First-principles data

r2SCAN+rVV10 run on C10H14O (space group Cmc21, #36) finished: energy of formation = -0.19 eV/atom
r2SCAN run on Ga2LaRh (space group Cmmm, #65) finished: reflectance (450 nm) = 45 %, reflectance (550 nm) = 48 %, reflectance (633 nm) = 57 %, reflectance (650 nm) = 59 %
SCAN+rVV10 run on BaCa3O4 (space group Cmmm) finished: volume = 15.6 Å³/atom
r2SCAN+U run on FeO4Os (space group I41md, #109) finished: electron mass (in the ab plane) = 8.6 m_e, electron mass (along c) = 0.75 m_e
HSE06 run on Ba2CuNaO4 (space group P4/mmm, #123) finished: calculated band gap = 2.12 eV
r2SCAN+rVV10 run on KLaSeTe (space group R3m, #160) finished: distance to the next valence band = 0.00 eV
r2SCAN run on ZrIr3/Si(110) Schottky contact finished: interface energy = -0.43 J/m²
HSE12s+SOC run on PdSn6 (space group P4/mmm, #123) (remark: doubtful) finished: density of states within about 0.2 eV of the Fermi level = 0.436 states/eV per atom
r2SCAN run on TiVN (space group Pmn21), (012) surface finished: surface energy = 2.56 J/m2
r2SCAN run on CoNi4Zn3 (space group P4/mmm, #123) finished: volume = 11.4 Å³/atom
r2SCAN+U+rVV10 shifted to the HSE06 gap run on NaAgMnBr6 (space group P312) finished: refractive index at long wavelengths = 3.20, electronic permittivity = 10.2, refractive index at 589 nm = 2.11, birefringence at long wavelengths = 0.564, birefringence at 589 nm = 0.151, onset of direct absorption at 1 per μm = 0.73 eV
HSE06 run on AuO2Sb (space group R-3m, #166) finished: calculated band gap = 0.81 eV
r2SCAN run on CNTi4 (space group P2/m, #10) finished: wavelength (dip in reflectance) = 400 nm, reflectance (dip in reflectance) = 40 %
r2SCAN run on Mn2Co3Ga (space group Cmmm) finished: elastic constant (C11) = 309 GPa, elastic constant (C12) = 44.8 GPa, elastic constant (C13) = 128 GPa, elastic constant (C22) = 325 GPa, elastic constant (C23) = 127 GPa, elastic constant (C33) = 252 GPa
r2SCAN run on Ba2F2GeS3 (space group Pnma, #62), at T = 600 K finished: frequency below which heat is carried (50%) = 40 cm-1, frequency below which heat is carried (90%) = 108 cm-1
r2SCAN+U run on O5SiVZn (space group P-1, #2) finished: net moment = 0.12 μB/atom